DFT results

Ba<sub>2</sub>SrEuPd<sub>4</sub>Zn<sub>4</sub> [#12] by DFT-PBEsol -> volume of the conventional unit cell (Z = 2) 569.2 Å³, volume per atom 23.71 Å³
RbScO<sub>2</sub> [#194] by hybrid DFT (HSE06) -> conventional cell volume (8 atoms) 116.9 Å³
Pr<sub>2</sub>Ti<sub>2</sub>O<sub>5</sub>S<sub>2</sub> [#139] by MACE-MPA-0 (machine-learned potential) -> volume of the conventional unit cell 356.1 Å³, number of formula units Z 2
Kr [P63/mmc] by DFT (LDA) -> unit cell volume 75.56 Å³, number of atoms in the cell 2
GaAlPBi [#25] by PET-MAD-S 1.6 (machine-learned potential) -> conventional cell volume (4 atoms) 103.1 Å³
Sb<sub>4</sub>Bi<sub>3</sub>Cl<sub>3</sub> [#12] by DFT-PBEsol -> volume of the unit cell 613.1 Å³, number of formula units Z 2
Pd<sub>2</sub>Ag<sub>5</sub>Al [#55] by DFT (r2SCAN) -> cell volume 260.0 Å³, number of formula units Z 2
ferric titanate [#9] by r2SCAN+U -> cell volume V (Z = 4) 336.3 Å³
Cd<sub>5</sub>HgSe<sub>3</sub>Te<sub>3</sub> [#8] by CHGNet 0.3.0 (machine-learned potential) -> unit cell volume 795.8 Å³, number of formula units Z 2
SrPbPBr [#25] by DFT (LDA) -> conventional cell volume 152.3 Å³, number of atoms in the cell 4, volume per atom 38.07 Å³
monoclinic gallium telluride [#12] by r2SCAN+D4 -> cell volume (Z = 12) 737.3 Å³
TaNb<sub>2</sub>N<sub>3</sub> [#8] by MACE-MPA-0 (machine-learned potential) -> conventional cell volume (12 atoms) 131.1 Å³
PdNi<sub>2</sub>Zn<sub>3</sub> [#123] by SevenNet-0 (machine-learned potential) -> conventional cell volume 77.70 Å³, number of formula units Z 1
TiMnSb [#129] by DFT (r2SCAN) -> cell volume (Z = 2) 110.8 Å³
CaNi<sub>2</sub>Zn<sub>3</sub> [#191] by r2SCAN+rVV10 -> cell volume (Z = 3) 273.2 Å³
Ti<sub>5</sub>Ni<sub>3</sub> [#123] by DFT-PBEsol -> cell volume V 111.3 Å³, number of formula units Z 1